DFT results

compound	space group	system	theory	result
tetragonal LaVO4	-	mobile holes (h⁺)	r2SCAN + spin-orbit coupling	Seebeck coefficient at 900 K (doping 1e+18 per cm³) 867 μV/K; Seebeck coefficient at 900 K (doping 1e+19 per cm³) 669 μV/K; Seebeck coefficient at 900 K (doping 1e+20 per cm³) 470 μV/K; Seebeck coefficient at 900 K (doping 1e+21 per cm³) 273 μV/K
trigonal W2MoTe2Se4	P3m1	-	r2SCAN+rVV10	electron density of states mass 1.6 m_e; effective density of conduction states at 300 K 4.9e+19 per cm³; distance to the next conduction band 0.27 eV; hole mass 0.88 m_e; hole density of states mass 1.7 m_e; effective density of valence states at 300 K 5.5e+19 per cm³